Computed values

Q: What does r2SCAN+rVV10 give for 121Sb Mössbauer spectroscopy of SbCl3F6 (No. 64)?
A: The Sb IS vs. InSb is 9.91 mm/s, the quadrupolar coupling constant at the Sb nucleus is -1.50 mm/s, the Vzz at the Sb nucleus is 3.42 ×10²¹ V/m² and the quadrupole asymmetry parameter for antimony is 0.12.

Task: estimate the r2SCAN result for 121Sb Mössbauer spectroscopy of Zr2BiSb2 (No. 127).
Answer: Sb IS vs. InSb 0.36 mm/s, quadrupolar coupling constant at the Sb nucleus -2.05 mm/s, Vzz at the Sb nucleus 4.69 ×10²¹ V/m² and quadrupole asymmetry parameter for antimony 0.43